Simulation summary

We ran PBEsol+U+SOC on ErNiAs (space group F-43m) (remark: another spin order may be lower) and found that its magnetic moment is 2.86 μB per formula unit.

When CeGa (space group Cmcm) is calculated with vdW-DF-cx, the magnetic moment per formula unit is 0.94 μB.

When La8Al2W14O51 (space group P-3) is calculated with r²SCAN, the net magnetic moment is 0.00 μB per formula unit.

We ran GGA-PBEsol on Ni6Cu2Zn (space group Fmmm) (remark: another spin order may be lower) and found that its total spin moment per formula unit is 1.96 μB.

When Fe2CoAlC (space group P4/mmm) is calculated with r²SCAN (remark: other calculations of this phase find no net moment), the magnetic moment per formula unit is 5.19 μB.

When HfV3O8 (space group Pmmm) is calculated with r²SCAN (remark: another spin order may be lower), the magnetic moment is 3.0 μB/formula unit.

When Ca2Pr3As4Br (space group R-3m) is calculated with r2SCAN+rVV10 (remark: 4f moments left out), the magnetic moment is 0.00 μB/formula unit.

When Pd2Pt4Si3 (space group I-4m2) is calculated with GGA-PBE, the total magnetic moment is 0.00 μB per formula unit.

We ran HSE on indium(II) sulfide (InS) (space group Pnnm) and found that its total spin moment is 0.00 μB/formula unit.

We ran r2SCAN+U on Ni7Fe22O40 (space group C2) and found that its total magnetic moment per formula unit is 24.00 μB.

When Na4CuPdF8 (space group P-1) is calculated with vdW-DF-C09 (remark: another spin order may be lower), the total spin moment per formula unit is 1.00 μB.

We ran GGA-PBE on TaRhGe (space group Pnma) and found that its total spin moment is 0.00 μB per formula unit.

We ran HSE06+D3 on Cs2Se (space group Pnma) and found that its magnetic moment is 0.00 μB/formula unit.

When HfTa3Ni3Al5 (space group Cm) is calculated with r²SCAN (remark: the magnetic order is undecided), the total magnetization is 0.00 μB per formula unit.

When CeY2In3 (space group P4/mmm) is calculated with MS-B86bl (remark: doubtful; another spin order may be lower), the magnetic moment is 0.77 μB per formula unit.

When neptunium(III) chloride (NpCl3) (space group P6_3/m) is calculated with AM05+U+SOC (remark: other calculations of this phase find no net moment), the magnetic moment per formula unit is 3.62 μB.

We ran r²SCAN on Sc3Zr2B8Bi2 (space group P-6m2) and found that its total spin moment per formula unit is 0.00 μB.

We ran r²SCAN on CuZnRhF6 (space group P4_2nm) and found that its total magnetization per formula unit is 0.00 Bohr magnetons.

We ran r²SCAN on Fe7AlB6 (space group Amm2) (remark: the magnetic order is undecided) and found that its net moment is 11.10 μB/formula unit.

When Rb2NaInI6 (space group Fm-3m) is calculated with r2SCAN+rVV10, the net moment is 0.00 μB/formula unit.

We ran r²SCAN on Ti3Pt (space group Pm-3n) (remark: the magnetic order is undecided) and found that its total spin moment is 0.5 μB per formula unit.

When Pb4TiRuO8 (space group Cmmm) is calculated with r2SCAN-L (remark: another spin order may be lower), the magnetic moment is 2.00 μB/formula unit.

We ran LDA on Ni4In (space group Imma) (remark: another spin order may be lower) and found that its net magnetic moment is 0.71 μB per formula unit.

We ran r²SCAN on Mg2ZnNi3O6 (space group P2/m) and found that its magnetic moment is 0.00 μB per formula unit.

When Sc3PtSi3 (space group Pnma) is calculated with r²SCAN, the net moment per formula unit is 0.00 μB.

We ran r²SCAN on sodium monoxide (Na2O) (space group P-62m) and found that its total spin moment is 0.00 μB per formula unit.

We ran r²SCAN on Y3SbO7 (space group Cmcm) and found that its magnetic moment is 0.00 μB/formula unit.

When InCoAu2Sn2 (space group Immm) is calculated with r²SCAN (remark: doubtful: it relaxed to a cell whose proportions differ from the given one's by over 8%; another spin order may be lower), the total spin moment is 1.38 μB/formula unit.

We ran r²SCAN on Li2Sc2USe6 (space group C2/m) and found that its total spin moment is 0.00 μB/formula unit.

We ran GGA-PBEsol on CuTaVO6 (space group P1) (remark: not the ground state; doubtful) and found that its magnetic moment is 1.00 μB/formula unit.

We ran r²SCAN on FeNi2Rh (space group P4/mmm) and found that its total spin moment is 5.50 μB per formula unit.

We ran r2SCAN+rVV10 on CaMgB4C4 (space group P4/nbm) and found that its net moment is 0.00 μB/formula unit.